DFT results

| Compound | Space group | System | Functional | Remark | E_surf [J/m2] |
|---|---|---|---|---|---|
| CoAsO4 | Imma | (110) surface, 10.0 Å film | r2SCAN | - | 1.09 |
| Pt3Si | C2/m | (110) surface | r2SCAN | - | 1.50 |
| CsCl-type LaAg | Pm-3m | (321) surface | r2SCAN | - | 0.87 |
| Y2ZrCo2 | Immm | (011) surface | r2SCAN | - | 1.46 |
| CaBe4CN2 | P4/mmm | (103) surface | r2SCAN | - | 1.42 |
| Ba2Ca3Ag2 | C2/m | (110) surface, 12.6 Å film | MS0 | doubtful: it includes the strain energy of another functional's geometry | 0.50 |
| La2TiIrO6 | P21/c | (100) surface | r2SCAN | - | 0.74 |
| Ti3VN4 | Cmmm | (201) surface, Ti3VN4 termination above Ti3VN4 | r2SCAN | - | 1.49 |
| petedunnite (CaZnSi2O6) | - | (11-1) surface, Si termination above 2 O | r2SCAN | - | 1.11 |
| LiCu2SbS4 | I-42m | (111) surface | r2SCAN+rVV10 | may be polar | 0.57 |
| LuTiTaO6 | Pnc2 | (131) surface | r2SCAN | - | 1.37 |
| Ga4Si3P4N12 | P-43n | (211) surface | r2SCAN | - | 2.31 |
| Sc6SiSe5 | C2/m | (10-1) surface | r2SCAN | - | 0.62 |
| ScNi3Ga2 | P63/mmc | (10-10) surface, 3.5 Å film | r2SCAN | - | 1.92 |
| Mg3PtPd | Cmcm | (010) surface, 15.9 Å film | PET-MAD-S 1.6 (machine-learned potential) | - | 0.71 |
| Cu6B12O25 | C2 | (40-1) surface | r2SCAN | may be polar | 1.06 |
| Ta12As9S8 | R3m | (0001) surface | r2SCAN | - | 0.16 |
| Cu2GaAlSe4 | I-4 | (101) surface | r2SCAN | - | 0.45 |
| Mn2FeGe | I-4m2 | (112) surface | r2SCAN | - | 1.50 |
| CrRu3Al2 | P-3m1 | (11-20) surface | r2SCAN | - | 2.45 |
| AgZn2InS4 | I-42m | (102) surface | r2SCAN+rVV10 | - | 0.62 |
| TlGe2Te3 | P-31m | (11-20) surface | r2SCAN+rVV10 | - | 0.34 |
| Sr7Bi3O2 | I4/mmm | (001) surface | r2SCAN+rVV10 | - | 0.46 |
| Na2Mo3Se4 | P-1 | (11-1) surface | r2SCAN | - | 0.41 |
| ε1-Cu3Ge | Pmmn | (201) surface | r2SCAN | - | 1.06 |
| CsNdS2 | R-3m | (11-20) surface, 6.3 Å film | PBEsol | - | 0.58 |
| ordered Mg0.5Cd0.5P2 | Pc | (010) surface | r2SCAN | - | 0.90 |
| AgAuSc2O4 | R-3m | (10-14) surface | r2SCAN+rVV10 | - | 1.01 |
| Nb6Mo5Pt | Immm | (001) surface, 13.5 Å film | PBEsol | - | 3.09 |
| Fe7Ge | Fm-3m | (111) surface | r2SCAN+rVV10 | - | 2.35 |
| Hf4GaC2 | Cmcm | (001) surface | r2SCAN | - | 2.17 |
| Lu2MnCo2 | Immm | (112) surface | r2SCAN | - | 1.51 |